Calculated properties

## LaCu3 (space group Cmcm)
r2SCAN+rVV10 results
formation energy: -0.1 eV per atom

## Tl2SbF5 (space group Cmcm)
r2SCAN+rVV10 results
formation energy: -2.3 eV per atom

## bismuth beryllium oxide Bi2BeO4 (space group Fddd)
r2SCANh results
formation energy: -1.6 eV per atom

## manganese uranium oxide MnUO4 (space group Cmmm)
r2SCAN results
formation energy: -2.9 eV per atom

## Ta2Pt9Cu (space group P4/mmm)
r2SCAN results
formation energy: -0.6 eV per atom

## strontium titanium fluoride SrTiF6 (space group R-3m)
SevenNet-0 (machine-learned potential) results
formation energy: -3.6 eV per atom

## MgGe2Te3 (space group P-3m1)
r2SCAN+rVV10 results
formation energy: -0.3 eV per atom

## UH4I5 (space group I4)
r2SCAN+rVV10 results
formation energy: -0.5 eV per atom